First-principles data

CoFe₇ (No. 229) by MEAM (force field) -> volume of the unit cell (16 atoms) 186.5 Å³